Calculated properties

With PBE, we obtain for tetragonal MoW2O9 (space group P4/mmm) a unit cell volume (Z = 1) of 168.5 Å³. With LDA, we obtain for ZrTi2Os3 (space group P-3m1) a unit cell volume of 89.58 Å³, a number of atoms in the cell of 6 and a volume per atom of 14.93 Å³. With LDA, we obtain for orthorhombic In2TeS (space group Fmmm) a unit cell volume of 861.5 Å³, a number of formula units Z of 8 and a volume per atom of 26.92 Å³. Calculations on orthorhombic Al2Ta3Sc3N2 (space group Amm2) with PBEsol yield a unit cell volume of 306.2 Å³, a number of formula units Z of 2 and a volume per atom of 15.31 Å³.